First-principles data

compound  symmetry  system  theory  remark  result
Ti<sub>4</sub>Sr<sub>2</sub>O<sub>9</sub>F<sub>2</sub>  C2/m, No. 12  at 300 K  r²SCAN  -  frequency at 50% cumulative lattice thermal conductivity for 100 nm grains 111 1/cm; frequency at 90% cumulative lattice thermal conductivity for 100 nm grains 414 1/cm
AlZrMg<sub>14</sub>  Amm2, No. 38  -  r²SCAN  -  G 20.1 GPa; modulus of elasticity in tension 52.5 GPa; Poisson's ratio (μ) 0.31; mass per unit volume 2.17 g/cc; bulk modulus under hydrostatic loading 45.8 GPa; universal anisotropy index (5G_V/G<sub>R</sub> + K<sub>V</sub>/K<sub>R</sub> − 6) 1.0
ErRbO<sub>2</sub>  R-3m, No. 166  at 600 K  r²SCAN  -  lattice heat conductivity 3.9 W/m·K; lattice thermal conductivity κ<sub>l</sub> in the absence of isotopic disorder 3.9 W/m·K; lattice thermal conductivity at a grain size of 100 nm 3.3 W/m·K; thermal diffusivity of the lattice 1.6 mm²/s; heat capacity at constant volume (C<sub>v</sub>) 2.41 MJ/(m³ K); heat-capacity-weighted anharmonic phonon linewidth as a percentage of frequency 4.1
film of Fe<sub>2</sub>B(101) [I4/mcm] on RbErS<sub>2</sub>(10-11) [R-3m]  -  -  r2SCAN+rVV10  -  shortest distance across the interface 2.39 Å; interfacial dipole 1.94 eV
Ga<sub>2</sub>CuNi<sub>4</sub>La  R-3m, No. 166  -  r²SCAN  -  bare conduction-electron plasma energy E<sub>p</sub> 4.41 eV; smallest principal value of unscreened ħω_p 3.63 eV; lowest plasmon energy 13.49 eV; plasmonic quality factor −ε<sub>1</sub>/ε<sub>2</sub> at 633 nm 0.45; solar absorptance of an opaque sample 35 %; daylight transmittance of a 10 nm film 27 %
C2/m In2Ge2O7(010) on I-42d CuAlS2(101)  -  -  r2SCAN+rVV10  -  interfacial work of separation 1.12 J/m2; shortest distance across the interface 1.76 Å; interfacial dipole -0.57 eV
AlCsAsH  P3m1, No. 156  -  PBEsol  -  hole effective mass m<sub>h</sub>* harmonically averaged over directions 1.468 mₑ; arithmetic mean of the Voigt and Reuss shear moduli 21.03 GPa; Young's modulus E in the Hill approximation 52.53 GPa; elastic constant C<sub>11</sub> 79.80 GPa; elastic constant C<sub>12</sub> 24.39 GPa; elastic constant C<sub>13</sub> 18.66 GPa
WLa<sub>2</sub>O<sub>6</sub>  Pmn2<sub>1</sub>, No. 31  W-on-La antisite (W<sub>La</sub>), site 4b at 0.16 0.01 0.51  HSE06  further charges may be stable  (3+/2+) thermodynamic transition level above the valence band edge 3.15 eV; (3+/2+) thermodynamic transition level below the conduction band edge 1.19 eV
IrTl<sub>2</sub>F<sub>6</sub>  I4/mmm, No. 139  -  r²SCAN  -  net spin moment 0.00 μ_B/atom
CaIrPdSi2  I-4m2  -  r²SCAN  -  average Ca Bader charge 1.42 e; average Ir Bader charge -1.55 e; average Pd Bader charge -0.76 e; average Si Bader charge 0.45 e
Zn<sub>3</sub>Rh<sub>4</sub>W  P4/mmm, No. 123  -  r²SCAN  -  number of electrons in occupied 5d states per W atom 4.8; tungsten 5d band centre (filled states only, Fermi level at zero) -4.17 eV; number of electrons in occupied 4d states per Rh atom 8.5; rhodium 4d band centre (filled states only, Fermi level at zero) -3.17 eV; number of electrons in occupied 3d states per Zn atom 10; zinc 3d band centre (filled states only, Fermi level at zero) -7.52 eV
U<sub>2</sub>PS  R-3m, No. 166  -  r²SCAN  -  worst-axis ρ<sub>0λ</sub> 16.3 ×10⁻¹⁶ Ω m²; current spin polarization -55 %
K<sub>2</sub>Rb<sub>3</sub>CsAs<sub>2</sub>  P3m1, No. 156  at 2 GPa  PET-OMAD-S (machine-learned potential)  -  min. optical phonon freq. at Γ (imag. as negative) 41.47 1/cm
Ag<sub>2</sub>KSbS<sub>4</sub>  I-42m, No. 121  -  PBEsol  -  enthalpy of formation -0.37 eV atom⁻¹
Hg<sub>5</sub>BeSe<sub>4</sub>Te<sub>2</sub>  P3m1, No. 156  -  LDA  -  enthalpy of formation -0.15 eV atom⁻¹
MgSi<sub>16</sub>O<sub>32</sub>  P2/m, No. 10  (001) facet, terminated by 2 O, with Si<sub>2</sub>O, Si<sub>2</sub>O and 2 O beneath, from the bulk band edges  HSE06  -  CBM depth below vacuum 1.37 eV
AlInZnTe<sub>4</sub>  I-4, No. 82  -  r2SCAN+rVV10  -  B<sub>0</sub> 34 GPa
Al<sub>8</sub>PdHf<sub>2</sub>  P4/mmm, No. 123  -  r²SCAN  -  EFG tensor eigenvalue V<sub>zz</sub> for Hf -3.06 ×10²¹ V/m²; (V<sub>xx</sub> − V<sub>yy</sub>)/V<sub>zz</sub> at the Hf site 0.00; absolute value of the nuclear quadrupole coupling constant of hafnium 249 MHz; highest NQR transition frequency for Hf 53.4 MHz; EFG tensor eigenvalue V<sub>zz</sub> for Pd 4.55 ×10²¹ V/m²; (V<sub>xx</sub> − V<sub>yy</sub>)/V<sub>zz</sub> at the Pd site 0.00
Ni<sub>4</sub>FeY  P-6m2, No. 187  -  r²SCAN  -  mean Y Bader volume 14.4 Å3; mean Fe Bader volume 12.4 Å3; mean Ni Bader volume 13.8 Å3
Ca2Ni6As5  I4/mmm  -  r²SCAN  -  density of states at the Fermi energy 0.61 per eV per atom
P-4m2 Si3Ge(210) [diamond structure (310)] on R-3m RbHoO2(10-11)  -  -  r2SCAN+rVV10  -  interfacial work of separation 1.44 J/m2; shortest distance across the interface 1.69 Å; interfacial dipole 4.67 eV
FeMnF<sub>4</sub>  P2<sub>1</sub>/c, No. 14  -  r2SCAN+U  -  elastic stiffness constant C<sub>44</sub> 46.2 GPa; elastic stiffness constant C<sub>55</sub> 28.2 GPa; elastic stiffness constant C<sub>66</sub> 61.8 GPa; elastic stiffness constant C<sub>15</sub> 13.2 GPa; elastic stiffness constant C<sub>25</sub> -3.3 GPa; elastic stiffness constant C<sub>35</sub> 10.6 GPa
TaRu5Si4  P4/mmm  at 4 GPa  r2SCAN+SOC  -  cell volume per atom 12.8 A^3/atom
ZnLa<sub>2</sub>BaO<sub>5</sub>  I4/mcm, No. 140  La-on-Zn antisite (La<sub>Zn</sub>), in the growth that favours it most  r2SCAN with HSE06 band edges  further charges may be stable  defect formation energy at mid-gap 2.46 eV
BeRb<sub>2</sub>F<sub>4</sub>  Pnma, No. 62  -  r²SCAN  without LO-TO splitting  highest phonon wavenumber at q = 0 (without LO–TO splitting) 858 1/cm
Hf2PuNa3Te6  C2/m  -  r2SCAN+rVV10  -  net spin moment 0.00 μ_B/atom
VInCuO<sub>5</sub>  P2<sub>1</sub>/c, No. 14  -  r²SCAN  -  calculated E<sub>g</sub> 1.22 eV
AlN  -  Si on the Al site (Si<sub>Al</sub>), in the growth that favours it most  r2SCAN with HSE06 band edges  further charges may be stable  formation energy (charge +1, Fermi level at VBM) -3.08 eV; formation energy (charge -1, Fermi level at VBM) 8.36 eV
P31c Ge3N4(10-10) on P4/nmm BaHfN2(001)  -  -  r2SCAN+rVV10 with HSE06 band edges  -  valence band offset E<sub>v</sub>(Ge<sub>3</sub>N<sub>4</sub>) − E<sub>v</sub>(BaHfN<sub>2</sub>) -1.89 eV; conduction band offset E<sub>c</sub>(Ge<sub>3</sub>N<sub>4</sub>) − E<sub>c</sub>(BaHfN<sub>2</sub>) -0.206 eV
Ru<sub>5</sub>TaSc<sub>4</sub>  P4/mmm, No. 123  (105) facet  r²SCAN  -  surface energy 2.24 J/m2
CrZnSiO<sub>5</sub>  P-1, No. 2  -  HSE06  -  calculated min. direct gap 1.80 eV
BiLa<sub>3</sub>Te<sub>2</sub>  Cmmm, No. 65  -  r²SCAN  -  G 29 GPa; modulus of elasticity in tension 73 GPa